First-principles data

Al0.255Ga0.745As (No. 216), configurationally random alloy by r²SCAN -> ΔH_mix 2.6 meV per atom, regular-solution interaction parameter 0.027 eV per shared site, ρ_calc 4.87 g/cm3, departure of the cell volume from Vegard's law (positive if larger) 0.0 %
PbZr0.25Hf0.75O3 (Pbam), random alloy by r²SCAN -> ΔH_mix 0.2 meV per atom, regular-solution interaction parameter 0.005 eV per shared site, ρ_calc 9.66 g/cm3, departure of the cell volume from Vegard's law (positive if larger) 0.0 %
Al0.378In0.622As (No. 216), configurationally random alloy by r2SCAN+rVV10 -> ΔH_mix 10.2 meV per atom, regular-solution interaction parameter 0.087 eV per shared site, ρ_calc 5.02 g/cm3, departure of the cell volume from Vegard's law (positive if larger) -0.4 %
GdV0.625Ga0.375O3 (Pnma), random alloy by r2SCAN+U -> ΔH_mix 1.9 meV per atom, regular-solution interaction parameter 0.041 eV per shared site, net spin magnetic moment per atom 1.15 μB per atom, ρ_calc 7.65 g/cm3, departure of the cell volume from Vegard's law (positive if larger) 0.1 %
Pb0.364Cd0.636Te (No. 216), configurationally random alloy by r2SCAN+rVV10 (remark: The cell didn't keep the structure that is given, since the atoms of one kind of site moved 0.83 Å together, its atoms lie 0.57 Å (rms) from their sites and it was strained by 42%, so its values are those of a distorted form; The semilocal gap was 0.15 eV narrower at other k-points than at the end members' valleys, so the gap is too wide by about that) -> ΔH_mix -39.3 meV per atom, regular-solution interaction parameter -0.340 eV per shared site, ρ_calc 7.64 g/cm3, departure of the cell volume from Vegard's law (positive if larger) -3.7 %
Mo0.75Fe0.25 (No. 229), configurationally random alloy by r²SCAN -> ΔH_mix 116.7 meV per atom, regular-solution interaction parameter 0.623 eV per shared site, net spin magnetic moment per atom 0.66 μB per atom, ρ_calc 9.63 g/cm3, departure of the cell volume from Vegard's law (positive if larger) 1.4 %
Cu3As0.25Sb0.75Se4 (No. 121), configurationally random alloy by r²SCAN -> ΔH_mix 1.1 meV per atom, regular-solution interaction parameter 0.047 eV per shared site, ρ_calc 5.73 g/cm3, departure of the cell volume from Vegard's law (positive if larger) 0.0 %